First-principles data

Ni5SiAs (P4/mmm) | HSEsol | electronic density of states near the Fermi level (within about 0.2 eV) 0.371 states/eV per atom
NaTbO2 (I41/amd), at 600 K | r2SCAN meta-GGA | median phonon mean free path for heat conduction 45 nm | median speed of heat-carrying phonons 3.0 km s⁻¹ | median phonon lifetime (heat-carrying modes) 16 ps